First-principles data

[r2SCAN] half-Heusler TiCoAs (F-43m) (remark: signs depend on the cell's orientation): nonlinear optical coefficient d14 = 8.05 pm/V